Simulation summary

[DFT-r2SCAN] orthorhombic YCoGa in Pnma, No. 62, no spin: mass density = 6.93 g/cm3, crystal binding energy relative to isolated atoms = 4.27 eV per atom, N(E_F) = 0.813 per eV per atom
[DFT-r2SCAN] orthorhombic ZrGaSi2 in Cmcm, No. 63, no spin: mass density = 4.97 g/cm3, crystal binding energy relative to isolated atoms = 4.85 eV per atom, N(E_F) = 0.309 per eV per atom
[r2SCAN+rVV10] Tl2SnCl6 in Fm-3m: mass density = 5.11 g/cm3, crystal binding energy relative to isolated atoms = 3.09 eV per atom
[DFT-PBEsol] CoCuAl2 in Fm-3m: mass density = 6.091 g/cm3, avg. NN distance r_NN = 2.500 Å, a-axis lattice constant = 5.773 Å, average nearest-neighbor distance at the 8-coordinate Co site = 2.500 Å